Simulation summary

- DyFe3Te4 (#12): DFT (r2SCAN) (remark: 4f moments left out) largest atomic magnetic moment 3.06 μB, μ_0M 0.00 T, Fermi-level spin polarization magnitude 0.00 %, ferromagnetic stabilization energy relative to the lowest competing magnetic order -92 meV per magnetic atom